Computed values

Fe₂Rh (103) surface (I4/mmm, No. 139)
functional: r2SCAN
work function: 4.70 eV

Ni₂ZnGe (110) surface (Fm3̄m, No. 225), Ni₂ZnGe-terminated, with Ni₂ZnGe beneath
functional: r2SCAN
work function: 4.79 eV

Sr₂Pd₂Sb (100) surface (C2/c, No. 15)
functional: r2SCAN
work function: 2.37 eV

Zr₃TaOs₃Si₂ (101̄1) surface (P6̄2m, No. 189)
functional: r2SCAN
work function: 3.63 eV

LaPd₅ (112̄2) surface (P6/mmm, No. 191)
functional: r2SCAN
work function: 4.15 eV

Pd₅Ge (011) surface (C2/m, No. 12)
functional: RPBE
work function: 4.63 eV

RuRh3 (P63/mmc), (0001) surface, 8.6 Å film
functional: GAM
work function: 4.99 eV

SrCa2Zn2Ga2 (R-3m), (11-20) surface, 9.0 Å film
functional: r2SCAN
work function: 3.29 eV

ScW (P4/nmm), (101) surface, 11.8 Å film
functional: HSE06
work function: 3.82 eV

SrRu4Sb12 (Im-3), (110) surface, ending in 2 Sb over Ru2Sb2
functional: r2SCAN
work function: 4.73 eV

Ca6Zn5Sn (Immm), (100) surface, 7.7 Å film
functional: LDA
work function: 2.58 eV

URhSn (112̄1) surface (P6̄2m, No. 189), RhSn-terminated, with U beneath
functional: r2SCAN
work function: 3.97 eV

Ti₃PtGa₂ (100) surface (P4/mmm, No. 123), terminated by half a plane of PtGa₂, with 3 Ti beneath
functional: r2SCAN
work function: 4.41 eV

YCu₂Si₂ (100) surface (I4/mmm, No. 139), 3.9 Å film
functional: r2SCAN
work function: 4.02 eV

CrB-type CaSi (Cmcm), (001) surface, ending in CaSi over CaSi
functional: r2SCAN
work function: 3.18 eV

Ba₂Pd₉Hg (112̄2) surface (P6̄m2, No. 187)
functional: r²SCAN+rVV10
work function: 3.98 eV

YMnRuGe₂ (101) surface (I4̄m2, No. 119), Mn-terminated, with Ge beneath
functional: r2SCAN
work function: 4.10 eV

YSc₂Ir₃ (110) surface (P4/mmm, No. 123), 4.6 Å film
functional: LDA
work function: 4.12 eV

FeNiP₆ (100) surface (C2/m, No. 12), P-terminated, with 2 P beneath
functional: r2SCAN
work function: 5.17 eV

ZrNiGe (Pnma), (101) surface, no spin
functional: r2SCAN
work function: 3.51 eV

Pt3Si (C2/m), (110) surface, ending in Pt over Pt2Si
functional: r2SCAN
work function: 5.42 eV

TiW₄C₅ (011̄2) surface (R3̄m, No. 166)
functional: r2SCAN
work function: 4.84 eV

Ti₅Si₃ (110) surface (I4/mcm, No. 140), terminated by half a plane of Si, with Ti₄Si₂ beneath
functional: r2SCAN
work function: 4.34 eV
experiment: Ti5Si3 (P63/mcm): work function 3.71 eV

MgHf₃B₈ (112) surface (Pmmm, No. 47)
functional: r2SCAN
work function: 4.13 eV